Computed values

| formula | symmetry | case | method | remark | result | experimental value |
|---|---|---|---|---|---|---|
| sodium hexachloropalladate(IV) | R-3, No. 148 | 2D form, 2-layer stack | HSE06+D3 | - | calculated band gap 3.06 eV | - |
| AuTaO4 | P-1, No. 2 | - | r2SCAN+U | - | formation energy -1.86 eV/atom | - |
| C13H15NO2 | P-1, No. 2 | - | r2SCAN+rVV10 | - | electron density of states mass 8.4 m_e; effective density of conduction states at 300 K 6.1e+20 per cm³; distance to the next conduction band 0.11 eV; hole mass 21 m_e; hole density of states mass 15 m_e; effective density of valence states at 300 K 1.4e+21 per cm³ | - |
| a-As47Se53 | - | - | r2SCAN with HSE06's shift | a learned potential made the glass; this method failed a lab check: Tauc gap, between like materials | calculated Tauc gap 1.510 eV | - |
| Cu2Au6In | C2/m, No. 12 | - | r2SCAN meta-GGA | - | colour CIELAB (L*) 84; colour CIELAB (a*) 8; colour CIELAB (b*) 11; colour CIELAB (C*) 13 | - |
| Ag3ScIn2Te6 | C2, No. 5 | - | r2SCAN0 | - | calculated smallest direct gap 2.188 eV | - |
| C16H10CdCl2N10S2 | P-1 | - | r2SCAN+rVV10 | - | bulk over shear modulus 2.34; longitudinal sound speed 3.30 km/s; transverse sound speed 1.72 km/s; mean sound speed 1.93 km/s; Debye temperature 248 K; minimum lattice thermal conductivity 0.70 W/(m K) | - |
| MgNbCoIr | F-43m, No. 216 | - | r2SCAN meta-GGA | - | states at the Fermi level 0.41 per eV per atom | - |
| Li2CdSiS4 | Pmn21, No. 31 | Ag_Cd | r2SCAN with HSE06 band edges | further charges may be stable | transition level above valence band (0/-1) 1.32 eV; transition level below conduction band (0/-1) 2.54 eV | - |
| Ba4IrO6 | R-3c, No. 167 | - | r2SCAN+rVV10 | - | net magnetic moment 0.00 μB/atom | - |
| TbCo12B6 | R-3m | - | r2SCAN meta-GGA | 4f moments left out | log moment slope with log volume 1.68; hydrostatic bulk modulus 220 GPa | - |
| L10 VPt | - | +2% strain along [001], no Poisson relaxation | HSE06 hybrid DFT | without LO-TO splitting | highest zone-center phonon frequency 220 cm-1 | - |
| CsNa2LaI6 | R3, No. 146 | - | HSE06 hybrid DFT | - | calculated band gap 4.48 eV | - |
| MnPtCuAl | F-43m, No. 216 | (110) facet, film 4.2 angstroms in thickness | vdW-DF-cx | doubtful: it includes the strain energy of another functional's geometry | surface energy 1.98 J/m2 | - |
| KTbS2 | R-3m, No. 166 | V_S | DD-RSH-CAM | further charges may be stable; 4f levels left out | transition level above valence band (+2/+1) 2.53 eV; transition level below conduction band (+2/+1) 1.42 eV; transition level above valence band (+1/0) 3.37 eV; transition level below conduction band (+1/0) 0.58 eV | - |
| β-CsBiS2 | - | - | HSE06 hybrid DFT | - | calculated least direct gap 2.53 eV; calculated band gap with spin-orbit coupling 2.10 eV; calculated least direct gap with spin-orbit coupling 2.28 eV | band gap 1.43 eV (β, CsSbS2 type) |